Simulation summary

MS-PBEl run on Y5Sc3O4 (space group C2) finished: unit cell volume (24 atoms) = 452.7 Å³, volume per atom = 18.86 Å³
LC-ωPBE run on Sr4Al6O12Te (space group I-43m) finished: volume of the conventional unit cell (46 atoms) = 826.9 Å³, volume per atom = 17.98 Å³
MACE-MPA-0 (machine-learned potential) run on TlCl (thallium chloride) (space group Fm-3m, No. 225) finished: cell volume (Z = 4) = 279.8 Å³
DFT (PBEsol) run on LiInAuSn (space group F-43m, No. 216) finished: unit cell volume = 319.1 Å³, number of atoms in the cell = 16